DFT results

formula	symmetry	theory	result
C$_{12}$H$_5$N$_5$O$_2$S$_6$	P$\bar{1}$	r2SCAN+rVV10	volume of the unit cell 771.0 Å³; number of atoms in the cell 60; volume per atom 12.85 Å³
Cu$_2$PbSe$_2$Te	Imm2	PET-MAD-S 1.6 (machine-learned potential)	volume of the unit cell 312.4 Å³; number of atoms in the cell 12; volume per atom 26.03 Å³
Ta$_2$Pd	P4/nmm	r2SCAN+D3(BJ)-ATM	volume of the unit cell (6 atoms) 100.7 Å³; volume per atom 16.79 Å³
Pd$_5$AuAs	P4/mmm	r²SCAN	volume of the unit cell 112.1 Å³; number of atoms in the cell 7; volume per atom 16.01 Å³
Na$_7$LiO$_4$	Imm2	HSE	volume of the unit cell 368.4 Å³; number of formula units Z 2
CsAuSb	C2/m	r²SCAN	volume of the unit cell (12 atoms) 434.3 Å³
SrGaAsO	P6$_3$mc	r²SCAN	volume of the unit cell 165.8 Å³; number of formula units Z 2
La$_4$Li$_4$SiGe$_3$	C2	r²SCAN	volume of the unit cell (24 atoms) 574.0 Å³
TiAuAl	P6$_3$/mmc	r²SCAN	volume of the unit cell 98.22 Å³; number of formula units Z 2
Mo$_4$SSe$_4$Te$_3$	Pm	rVV10	volume of the unit cell 275.8 Å³; number of atoms in the cell 12; volume per atom 22.98 Å³
NbWMn2	Fm-3m	GGA-PBEsol	volume of the unit cell (Z = 4) 215.3 Å³
carbon disulfide	Pnma	LDA	volume of the unit cell (12 atoms) 265.5 Å³
Sc$_2$InAlN$_4$	C2/m	GGA-PBE	volume of the unit cell 178.8 Å³; number of atoms in the cell 16
Hf$_2$CN	R$\bar{3}$m	r²SCAN	volume of the unit cell (hexagonal axes) 144.7 Å³; number of formula units Z 3
O$_2$H$_4$SeBr$_2$	P1	r2SCAN+rVV10	volume of the unit cell 153.0 Å³; number of atoms in the cell 9; volume per atom 17.00 Å³
BaCdOSe	Pm	SevenNet-l3i5 (machine-learned potential)	volume of the unit cell 397.6 Å³; number of formula units Z 4; volume per atom 24.85 Å³
B1 calcium selenide	-	GGA-PBEsol	volume of the unit cell (8 atoms) 202.0 Å³
BaMn$_3$O$_6$	C2/m	PBE+U	volume of the unit cell (Z = 4) 490.4 Å³
NbMoN$_2$	P6$_3$/mmc	GGA-PBEsol	volume of the unit cell (Z = 2) 81.78 Å³
Sc$_2$TiLaO$_6$	R3	r²SCAN	volume of the unit cell (hexagonal axes) 376.8 Å³; number of atoms in the cell 30; volume per atom 12.56 Å³
ScTiSnN	P$\bar{3}$m1	r2SCAN+SOC	volume of the unit cell (8 atoms) 125.2 Å³
Na3Ag2F5	R-3m	GGA-PBEsol	volume of the unit cell (hexagonal axes, 30 atoms) 393.4 Å³
Ti$_3$WAl	C2/m	r²SCAN	volume of the unit cell 328.2 Å³; number of formula units Z 4
C$_4$O$_2$N$_4$S$_2$	C2/m	r2SCAN+D4	volume of the unit cell (24 atoms) 357.1 Å³
W$_2$Mo	Cmcm	r²SCAN	volume of the unit cell (Z = 4) 189.8 Å³; volume per atom 15.81 Å³
LuNi$_2$Ge$_2$	I4/mmm	r²SCAN	volume of the unit cell 154.1 Å³; number of atoms in the cell 10
R-niobium pentoxide	-	revPBE	volume of the unit cell 204.2 Å³; number of formula units Z 2
AuCu2Ti	F-43m	SevenNet-l3i5 (machine-learned potential)	volume of the unit cell 234.8 Å³; number of atoms in the cell 16
ZrNbN$_2$	Pmma	GGA-PBEsol	volume of the unit cell 88.56 Å³; number of formula units Z 2; volume per atom 11.07 Å³
TiIrAl	I4mm	MACE-MPA-0 (machine-learned potential)	volume of the unit cell (Z = 2) 90.84 Å³; volume per atom 15.14 Å³
Tl$_4$Sb$_4$TeS$_7$	P1	vdW-DF-cx	volume of the unit cell (16 atoms) 432.8 Å³; volume per atom 27.05 Å³
Sc$_2$AlBN$_4$	Pm	r²SCAN	volume of the unit cell (8 atoms) 82.19 Å³